| formula | symmetry | case | method | remark | result |
|---|---|---|---|---|---|
| Mn2CrSe6 | C2/m | (20-1) surface, ending in 3 Se over Mn2Cr | r2SCAN+rVV10 | - | outer atoms move out from slab middle (Se) 0.03 Å |
| Cu2CdSiSeS3 | Cm | Al on Si's site, in the growth that favours it most | r2SCAN with HSE06 band edges | - | formation energy with Fermi level at valence band top (charge 0) 1.44 eV; formation energy with Fermi level at valence band top (charge -1) 1.56 eV |
| LaYNiCu | Amm2 | - | r2SCAN | - | width of hyperbolic range 0.00 eV; mean interband ε2 from 800 to 2500 nm 40 |
| Rh3Zn | Cmmm | - | r2SCAN | - | nearest neighbours (Rh–Rh) 2.67 Å; nearest neighbours (Rh–Zn) 2.67 Å |
| Mn2FeS4 | Imma | - | r2SCAN | - | magnetisation 0.36 T; spin polarisation at Fermi level 100 % |
| Cs4HgP2 | R-3m | - | SevenNet-l3i5 (machine-learned potential) | - | bulk modulus 9 GPa |
| Ta2SiP | P4mm | - | rVV10 | - | density of states within about 0.2 eV of the Fermi level 0.495 states/eV per atom; mean Fermi velocity 4.166 10⁵ m/s |
| AgAuIn4 | P-3m1 | superlattice period 2 + 2 | r2SCAN | - | volume 23.1 Å³/atom |
| CdZnSe2 | R3m | vacancy-mediated Zn self-diffusion, ion charge: 2, path: the easiest | r2SCAN+rVV10 on a learned potential's paths | - | migration barrier 1.02 eV |
| YMgPt2Ga2 | P-3m1 | - | r2SCAN | - | states at the Fermi level per eV per atom of its element (Y 4d) 0.61; states at the Fermi level per eV per atom of its element (Pt 5d) 0.25; states at the Fermi level per eV per atom of its element (Ga 4s) 0.050; states at the Fermi level per eV per atom of its element (Ga 4p) 0.56 |
| CuAlTeSe | I212121 | - | r2SCAN | - | highest phonon frequency 359 cm-1; highest longitudinal phonon frequency at gamma 358 cm-1; mean phonon frequency 170 cm-1; Debye temperature of the mean phonon frequency 326 K; widest phonon gap 117 cm-1; zero point energy 31.6 meV/atom |
| Ni5CuGa6 | Cmmm | - | r2SCAN | - | field gradient Vzz (Cu) -0.18 ×10²¹ V/m²; field gradient's asymmetry (Cu) 0.86; quadrupole coupling size (Cu) 0.942 MHz; highest NQR line (Cu) 0.526 MHz |
| La3CuO6 | Cmc21 | - | r2SCAN and HSE06 | - | static dielectric constant 18.0 |
| Bi12SnO20 | I23 | (110) slab | r2SCAN | may be polar | surface energy 0.70 J/m2 |
| Sr3Al2SnGe | Imm2 | - | r2SCAN | - | bulk modulus 41 GPa |
| Mg2SiO4 | P-3m1 | -1.2% uniaxial strain along [1-100] | PBEsol | - | energy relative to the unstrained cell 0.663 meV/atom; uniaxial stress, positive in tension -1.717 GPa |
| CoAl4 | R-3m | - | EAM (force field) | - | lowest optical phonon at the zone centre (negative if imaginary) 78.50 cm⁻¹ |
| spinel ZnFe2O4 | - | - | PBE+U | - | highest phonon at Γ with LO-TO splitting 612 cm⁻¹ |
| Pnnm Pd2B(101) on R-3 CaPdF6(01-12) | - | - | r2SCAN+rVV10 | - | shortest distance across 1.35 Å; interface dipole -1.86 eV |
| baddeleyite (ZrO2) | - | Mg-La pair (Mg_Zr–La_Zr) | PBE0 | the host may rearrange around La_Zr–Mg_Zr(0); the host may rearrange around La_Zr–Mg_Zr(-1) | transition level above valence band (0/-1) 1.33 eV |
| Mn2VO5 | C2/c | - | r2SCAN | - | calculated least direct gap 0.46 eV |
| BiTiF7 | P21 | - | r2SCAN | - | hydrostatic piezoelectric coefficient 10.3 pC/N; least principal strain coefficient in a field along the polar axis -2.5 pC/N; largest piezoelectric shear coefficient 15.8 pC/N; largest coupling of a shear thickness vibration 6.4 % |
| LaNiCuZn2 | Imm2 | - | r2SCAN | - | unscreened plasma energy of free electrons 4.98 eV; least unscreened plasma energy over polarisations 3.52 eV; lowest plasmon 12.41 eV; plasmonic quality −ε1/ε2 at 633 nm 0.67; sunlight absorbed by an opaque piece 29 %; daylight through a 10 nm film 27 % |
| BiSb3Te6 | R-3m | - | r2SCAN+rVV10 | - | density 6.66 g/cm³; energy above competing phases -4 meV/atom; cohesive energy 2.76 eV/atom |
| Ba3Fe2O6 | P21/c | - | HSE06 | - | calculated least direct gap 4.47 eV; density 4.95 g/cm³; energy above competing phases 8 meV/atom |
| CaZnO2 | Pnma | negative charge carriers (e⁻) | HSE06 + spin-orbit coupling | - | Seebeck coefficient at 900 K (doping 1e+18 per cm³) -508 μV/K; Seebeck coefficient at 900 K (doping 1e+19 per cm³) -312 μV/K; Seebeck coefficient at 900 K (doping 1e+20 per cm³) -136 μV/K |
| Ba4IrO6 | R-3c | - | r2SCAN | - | energy above hull 0.0 meV/atom; cohesive energy 5.32 eV/atom; density 7.25 g/cm³; formation energy with spin-orbit coupling -2.396 eV/atom |
| SrAl2HfO6 | R3 | - | HSE06 | - | calculated smallest direct gap 6.495 eV |
| Ta2Nb | I4/mmm | (100) slab, thickness t = 8.2 Å | r2SCAN | - | density of states within about 0.2 eV of the Fermi level 0.823 states/eV per atom |
| CrGeWO6 | P42nm | - | r2SCAN+U | - | Neel temperature 85 K; mean field temperature 151 K; Curie Weiss temperature -22 K; magnon bandwidth 89 meV; fastest magnon speed 10 km/s; slowest magnon speed 5.1 km/s |
| SrAu2P4 | Fddd | (001) slab, outermost layer half a plane of Sr, subsurface AuP2 | r2SCAN | - | filled surface states above valence top 0.11 eV; tensile surface stress averaged over directions -1.0 N/m |
| A15 V3Sb | - | (110) slab | r2SCAN | - | surface energy 2.31 J/m2 |